DFT results

At the r2SCAN+rVV10 level, Pd₂S (Fmm2, no. 42) shows a net magnetic moment μ of 0.00 μB/atom. According to r2SCAN with HSE06 band edges, Mn on Mg's site in CaMgSi2O6 (C2/c) (remark: further charges may be stable; Its formation energy is below zero at every Fermi level, so either the crystal takes up this defect in bulk, or a competing phase that would limit it isn't listed) has a double donor level (+1/+2) above E_v of 0.62 eV, a double donor level (+1/+2) below E_c of 5.89 eV, a donor level (0/+1) above E_v of 2.52 eV and a donor level (0/+1) below E_c of 3.98 eV. According to r2SCAN, Pb₈Se₅STe₂ (F222, no. 22) has an a of 8.822 Å, a lattice parameter b of 12.49 Å, a unit cell dimension c of 17.70 Å, a density of 7.965 g/cm3 and a mean nearest-neighbour (NN) spacing of 3.082 Å. According to r2SCAN+rVV10 with HSE06 band edges, W at an interstitial site (Wᵢ) in zinc telluride (ZnTe) (F4̄3m, no. 216) has a PL FWHM (300 K, hole capture, initial charge 0) of 0.25 eV. According to r2SCAN+rVV10, magnesium germanium phosphide (MgGeP₂) (I4̄2d, no. 122) has a net magnetic moment μ of 0.00 μB/atom. At the r2SCAN+SOC level, Pt₂CuAl₆ (P3̄m1, no. 164) shows a formation energy per atom of -0.71 eV/atom. According to PET-OMAD-S+D3(BJ) (machine-learned potential), ZnSb₂Te (R3m, no. 160) has an elastic stiffness c44 of 25.01 GPa and a Poisson's ratio (Voigt–Reuss–Hill average) of 0.278. At the r2SCAN+rVV10 level, Nb₂PtSe₄S₂ (C2/m, no. 12) shows a 44 component of the elastic stiffness tensor in Voigt notation of 20.6 GPa, a 55 component of the elastic stiffness tensor in Voigt notation of 18.3 GPa, a 66 component of the elastic stiffness tensor in Voigt notation of 10.3 GPa, a 15 component of the elastic stiffness tensor in Voigt notation of 2.2 GPa, a 25 component of the elastic stiffness tensor in Voigt notation of 4.2 GPa and a 35 component of the elastic stiffness tensor in Voigt notation of 22.5 GPa. According to r2SCAN+U+rVV10, NH₄VO(PO₄)·H₂O (P2₁, no. 4) has a Curie point T_c of 1.9 K, a mean-field transition temperature T_MF of 5.2 K, a Curie-Weiss temperature θ_CW of 5.2 K, a magnon bandwidth of 4.0 meV, a spin-wave stiffness of 2.6 meV Å² and a micromagnetic exchange stiffness of 0.01 pJ/m. According to r2SCAN, Zr2V2FeCo (P21/m) has a net magnetic moment μ of 0.00 μB/atom. According to HSE06, CsYIn₂Cl₆ (R3, no. 146) has a calculated smallest valence-to-conduction band separation at the same k-point of 4.45 eV and a calculated band gap including spin-orbit coupling of 4.20 eV. At the r2SCAN level, Ca₂Pd₄Al₃ (Cmce, no. 64) shows a Fermi-level DOS projected onto Ca 3d orbitals (per eV per Ca atom) of 0.31, a Fermi-level DOS projected onto Pd 4d orbitals (per eV per Pd atom) of 0.17 and a Fermi-level DOS projected onto Al 3p orbitals (per eV per Al atom) of 0.49. At the r2SCAN+U level, Na₃Ni₃IO₈ (R3̄m, no. 166) shows a m_e* of 0.65 m₀. At the HSE06 + spin-orbit coupling level, holes in huttonite (thorium silicate) shows a (PF/τ)_max (300 K) of 7.8 ×10¹⁰ W/(m K² s), a (PF/τ)_max (600 K) of 13 ×10¹⁰ W/(m K² s) and a (PF/τ)_max (900 K) of 15 ×10¹⁰ W/(m K² s). According to r2SCAN, MnCoNi₂ (P4/mmm, no. 123) has an imaginary part of the dielectric constant due to interband transitions at 3 eV of 15 and an imaginary part of the dielectric constant due to interband transitions at 5 eV of 6.2. According to r2SCAN, rock-salt cadmium sulphide (+1% axial strain along [111] at fixed cross-section) has a mean nearest-neighbour (NN) spacing of 2.739 Å, a minimum first-shell coordination distance d_min of S of 2.739 Å and a distance from S to its farthest first-shell neighbor of 2.739 Å.